Simulation summary

| formula | symmetry | method | volume of the unit cell [Å³] | number of formula units Z |
|---|---|---|---|---|
| ScNb2B4 | Immm | r2SCAN meta-GGA | 150.4 | 2 |